Simulation summary

r2SCAN run on monoclinic Cl3H20N3Si4 in P2 finished: unit cell volume = 346.2 Å³, number of formula units Z = 1
r2SCAN run on hexagonal F6MgMo in P63/mmc finished: volume of the conventional unit cell = 215.7 Å³, number of atoms in the cell = 16
SCAN run on zinc-blende GeSi finished: conventional cell volume = 170.6 Å³, number of formula units Z = 4
optPBE-vdW run on orthorhombic Hf6In3MoNb2 in Cmmm finished: unit cell volume (24 atoms) = 501.2 Å³
r2SCAN run on Na in Im-3m finished: volume of the unit cell = 75.41 Å³, number of atoms in the cell = 2
PBEsol run on hexagonal C2Mo4PSi in P-6m2 finished: cell volume V (8 atoms) = 99.90 Å³
PBEsol run on TiZr2O6 in P-3m1 finished: unit cell volume (9 atoms) = 92.32 Å³
r2SCAN run on hexagonal AgMg3 in P63/mmc finished: volume of the conventional unit cell (Z = 2) = 157.5 Å³